Computed values

C7H6BFO3 (P-1) / r²SCAN+rVV10 / mean Bader basin volume (C) 10.0 Å³ / mean Bader basin volume (H) 4.4 Å³ / mean Bader basin volume (B) 2.0 Å³ / mean Bader basin volume (O) 17.3 Å³ / mean Bader basin volume (F) 15.6 Å³
Li2Tl3NpS6 (C2/m, monoclinic) / DFT-HSE06 / calculated least direct gap 1.68 eV